First-principles data

CoFe in Cmme
functional: DFT-LDA
remark: another spin order may be lower
total magnetic moment per formula unit: 4.05 μB

monoclinic FeS2Se2W in C2/m, monoclinic
functional: r2SCAN meta-GGA
remark: another spin order may be lower
total magnetic moment per formula unit: 3.00 μB

monoclinic NbO4V in C2/c, monoclinic
functional: r2SCAN+D3(BJ)-ATM
remark: other calculations of this phase find no net moment
total magnetic moment per formula unit: 2.00 μB

rhombohedral Cu5GdIn in R-3m, rhombohedral
functional: r2SCAN meta-GGA
remark: the magnetic order is undecided
total magnetic moment per formula unit: 7.29 μB

cubic AlPtTa in F-43m, cubic
functional: HSE06 hybrid DFT
total magnetic moment per formula unit: 0.00 μB

Mn4Fe2Si3Ge3 in Imm2
functional: N12
remark: another spin order may be lower
total magnetic moment per formula unit: 10.17 μB

RuTa4Te4 in Ibam
functional: vdW-DF3-opt2
total magnetic moment per formula unit: 0.00 μB

trigonal Cl9Mn2RbTl3 in P-3m1, trigonal
functional: r2SCAN+U+rVV10
total magnetic moment per formula unit: 9.0 μB

1T-chromium diselenide
functional: r2SCAN+rVV10
total magnetic moment per formula unit: 2.3 μB

orthorhombic TlY in Cmcm, orthorhombic
functional: r2SCAN meta-GGA
total magnetic moment per formula unit: 0.00 μB

KPbBiF6 in Imm2
functional: r2SCAN meta-GGA
total magnetic moment per formula unit: 0.00 μB

rhombohedral silver aluminum disulfide in R-3m, rhombohedral
functional: r2SCAN+rVV10
total magnetic moment per formula unit: 0.00 μB